{"compound": "Y5MgS6", "space_group": "No. 12", "method": "r²SCAN", "imaginary part of the dielectric constant due to interband transitions at 0.5 eV": 109, "imaginary part of the dielectric constant due to interband transitions at 0.75 eV": 61, "imaginary part of the dielectric constant due to interband transitions at 1 eV": 19, "imaginary part of the dielectric constant due to interband transitions at 1.25 eV": 9.7, "imaginary part of the dielectric constant due to interband transitions at 1.5 eV": 6.4, "imaginary part of the dielectric constant due to interband transitions at 2 eV": 3.0}
{"compound": "HfPd5Sb", "space_group": "No. 123", "method": "r²SCAN", "ρλ along the worst axis [×10⁻¹⁶ Ω m²]": 51.1}
{"compound": "Li3TaO4(001)/FeSi(100)", "method": "r2SCAN+rVV10", "ideal work of separation (W_sep) [J m-2]": 1.91, "shortest interatomic distance across the interface [angstrom]": 1.78, "interfacial dipole [eV]": -1.16}
{"compound": "Sr8Fe2Ru2O13", "space_group": "No. 12", "method": "r2SCAN+U", "rms vibrational amplitude of strontium along a single axis at T = 0 K [angstrom]": 0.039, "rms vibrational amplitude of iron along a single axis at T = 0 K [angstrom]": 0.038, "rms vibrational amplitude of ruthenium along a single axis at T = 0 K [angstrom]": 0.033, "rms vibrational amplitude of oxygen along a single axis at T = 0 K [angstrom]": 0.060}
{"compound": "Ba2Cu2ZnO2Se2", "space_group": "No. 139", "method": "r²SCAN", "V/N [Å³ per atom]": 18.5}
{"compound": "MnNi2Zn2", "space_group": "No. 12", "method": "r²SCAN", "partial DOS of Mn 3d states at EF per eV and Mn atom": 0.30, "partial DOS of Ni 3d states at EF per eV and Ni atom": 0.49, "partial DOS of Zn 3d states at EF per eV and Zn atom": 0.009}
{"compound": "HgBeS2", "space_group": "No. 33", "method": "r²SCAN", "highest linear electro-optical (Pockels) coefficient [pm/V]": 6.07, "largest EO figure of merit n³r [pm/V]": 106, "largest n³r divided by the dielectric constant along the field [pm/V]": 7.83}
{"compound": "ordered GaP0.4As0.6", "space_group": "No. 44", "method": "vdW-DF-C09", "directionally averaged hole effective mass (harmonic mean) [m0]": 0.148}
{"compound": "Sr2AuP", "space_group": "No. 11", "method": "r2SCAN+rVV10", "EFG Vzz (P) [×10²¹ V/m²]": -1.42, "EFG asymmetry (P)": 0.14}
{"compound": "calcium ferrite-type MgAl2O4", "system": "native Mg interstitial, at the allowed chemical potentials that minimize its formation energy", "method": "r2SCAN with HSE06 band edges", "remark": "further charges may be stable", "formation energy at the VBM for charge state +2 [eV]": -2.73, "formation energy at the VBM for charge state +1 [eV]": 3.27}
{"compound": "HfPdCuSi2", "space_group": "No. 119", "method": "r²SCAN", "partial DOS of Hf 5d states at EF per eV and Hf atom": 0.65, "partial DOS of Pd 4d states at EF per eV and Pd atom": 0.14, "partial DOS of Cu 3d states at EF per eV and Cu atom": 0.069, "partial DOS of Si 3p states at EF per eV and Si atom": 0.14}
{"compound": "C5H9ErN2O8", "space_group": "C2221", "method": "r²SCAN", "powder SHG coefficient [pm/V]": 0.25, "d_max for E(2ω) ∥ E(ω) [pm/V]": 0.34, "Miller's delta [pm/V]": 0.074}
{"compound": "HfNi2Pd", "space_group": "No. 123", "method": "r²SCAN", "ρλ along the worst axis [×10⁻¹⁶ Ω m²]": 66.4}
{"compound": "I4/mmm CaO2(001) on P-43m Cu3VS4(100)", "method": "r2SCAN+rVV10", "shortest interatomic distance across the interface [angstrom]": 1.85}
{"compound": "K3NaU2Te6", "space_group": "C2/m", "method": "r2SCAN+rVV10", "magnitude of the U spin magnetic moment with spin-orbit coupling [μB]": 2.08, "net spin moment with SOC [μB per formula unit]": 3.83}
{"compound": "HfTaN", "space_group": "No. 164", "method": "r²SCAN", "ΔEf [eV atom⁻¹]": -1.19}
{"compound": "Ti6MoFe5", "space_group": "Immm", "method": "r²SCAN", "calculated energy gap [eV]": 0.00}
{"compound": "NbCuSi", "space_group": "No. 139", "method": "r²SCAN", "avg. Bader charge (Nb) [e]": 0.98, "avg. Bader charge (Cu) [e]": -0.25, "avg. Bader charge (Si) [e]": -0.73}
{"compound": "Ga2Al2BN5", "space_group": "No. 44", "method": "HSE06+BSE", "Eb (lowest direct exciton) [eV]": 0.394, "refractive index at 589 nm including excitonic effects": 2.252}
{"compound": "Cs3ThNp2Se6", "space_group": "No. 12", "method": "r2SCAN+rVV10", "μ_Th [μB]": 0.11, "μ_Np [μB]": 3.78}
{"compound": "Na3Ag3As2", "space_group": "R-3m", "system": "+3.6% uniaxial strain along [1-100], other dimensions held", "method": "HSE", "average nearest-neighbor distance [angstrom]": 2.790, "smallest first-neighbour distance of sodium [angstrom]": 2.949, "maximum distance from Na to its first-shell neighbors [angstrom]": 3.848}
{"compound": "ZrTiAg2In2", "space_group": "P-4m2", "method": "GGA-PBEsol", "maximum phonon frequency at Γ (simulation cell) [1/cm]": 214.5, "enthalpy of mixing ΔH_mix from the F-43m end members ZrAgIn and TiAgIn [meV/atom]": 9.241}
{"compound": "KRbNaHoF6", "space_group": "No. 216", "method": "PBEsol+SOC", "magnetic moment [μ_B/atom]": 0.39}
{"compound": "amorphous Zr67Al33 oxynitride with 49% N", "method": "r2SCAN+rVV10", "remark": "a learned potential made the glass", "mean Born charge of Al [e]": 2.89, "mean Born charge of N [e]": -3.15, "mean Born charge of O [e]": -2.57, "mean Born charge of Zr [e]": 4.85}
{"compound": "RbHI2", "space_group": "No. 140", "method": "sX-LDA", "lowest zone-center optical phonon frequency (negative if imaginary) [1/cm]": 21.91}
{"compound": "α-Al2O3", "space_group": "R-3c", "system": "C on Al's site", "method": "HSE", "remark": "shallow levels aren't counted", "most positive stable charge state [e]": 3}
{"compound": "ScMg5Rh6", "space_group": "No. 65", "method": "r²SCAN", "Mg–Rh nearest-neighbor distance [angstrom]": 2.67, "Sc–Rh nearest-neighbor distance [angstrom]": 2.69}
{"compound": "NiRuRh6", "space_group": "P4/mmm", "method": "r²SCAN", "remark": "metallic, and in good metals electrons carry most of the heat", "K/μ": 1.72, "speed of longitudinal sound waves [km s⁻¹]": 6.34, "shear-wave speed cs [km s⁻¹]": 3.63, "average elastic wave velocity vm [km s⁻¹]": 4.03, "characteristic Debye temperature Θ [K]": 506, "minimum lattice contribution to the thermal conductivity [W/(m K)]": 1.3}
{"compound": "Ca2CrNb2O8", "space_group": "P-1", "method": "r2SCAN+U", "elastic modulus c11 [GPa]": 239, "elastic modulus c12 [GPa]": 101, "elastic modulus c13 [GPa]": 70.7, "elastic modulus c22 [GPa]": 134, "elastic modulus c23 [GPa]": 64.7, "elastic modulus c33 [GPa]": 134}
{"compound": "MgBr2(0001)/GaP(111)B", "method": "r2SCAN+rVV10", "ideal work of separation (W_sep) [J m-2]": 0.226, "shortest interatomic distance across the interface [angstrom]": 2.74, "interfacial dipole [eV]": -0.895}
{"compound": "ordered Mg2.75Zn2.25Ag", "space_group": "No. 65", "method": "r²SCAN", "4d orbital population per Ag atom (occupied states)": 9.9, "centre of gravity of the occupied Ag 4d states with respect to the Fermi energy [eV]": -5.54, "3d orbital population per Zn atom (occupied states)": 10, "centre of gravity of the occupied Zn 3d states with respect to the Fermi energy [eV]": -7.69}
{"compound": "Sc2Co2Zn", "space_group": "No. 15", "method": "r²SCAN", "elastic modulus c46 [GPa]": 4.3}